DFT results

Task: estimate the DFT-PBEsol result for TaNb2Pt3Al6 (Cmmm).
Answer: cell volume V (24 atoms) 367.9 Å³

Task: estimate the MACE-MPA-0 (machine-learned potential) result for In4SnSb (P4mm).
Answer: unit cell volume 172.7 Å³, number of formula units Z 1 and volume per atom 28.79 Å³

Task: estimate the MS-B86bl result for CaBa3 (Fm-3m).
Answer: unit cell volume (16 atoms) 976.4 Å³ and volume per atom 61.03 Å³

Q: What does r2SCAN+rVV10 give for IrSCl (R3m)?
A: The cell volume (hexagonal axes, Z = 3) is 176.2 Å³ and the volume per atom is 19.58 Å³.

Task: estimate the DFT-r2SCAN result for Ag5ScF8 (C2).
Answer: unit-cell volume (28 atoms) 408.8 Å³

Task: estimate the r2SCAN+rVV10 result for Hf5Si3N (P6_3/mcm).
Answer: unit cell volume 288.9 Å³ and number of atoms in the cell 18

Task: estimate the revTPSS result for Sr4SeS3 (Pm-3m).
Answer: volume of the unit cell 227.7 Å³ and number of formula units Z 1

Task: estimate the DFT-r2SCAN result for YInTeO6 (P-31c).
Answer: unit cell volume (Z = 2) 237.1 Å³

Task: estimate the r2SCAN+rVV10 result for Ru2CoAl3 (P4/mmm).
Answer: unit cell volume (Z = 1) 75.55 Å³

Task: estimate the r2SCAN+rVV10 result for Mg2Zn2SnWO8 (C2/m).
Answer: unit cell volume 317.7 Å³, number of atoms in the cell 28 and volume per atom 11.35 Å³

Q: What does DFT-PBE give for wurtzite BeO (P63mc)?
A: The unit cell volume is 28.01 Å³ and the number of atoms in the cell is 4.

Task: estimate the GFN1-xTB (tight binding) result for C2GeSi5 (Cm).
Answer: unit cell volume 258.2 Å³ and number of formula units Z 2

Task: estimate the PET-OMat-S (machine-learned potential) result for KAlSe2 (C2/c).
Answer: volume of the unit cell (Z = 4) 503.2 Å³

Task: estimate the DFT-PBEsol result for NbAl (Cmmm).
Answer: cell volume V 65.55 Å³ and number of formula units Z 2

Q: What does r2SCAN+rVV10 give for C9H8AgN5O3S2 (P2_1)?
A: The unit-cell volume (Z = 2) is 600.3 Å³.

Q: What does OFR2 give for CaHf2Ir3 (P4/mmm)?
A: The volume of the conventional unit cell is 108.7 Å³ and the number of formula units Z is 1.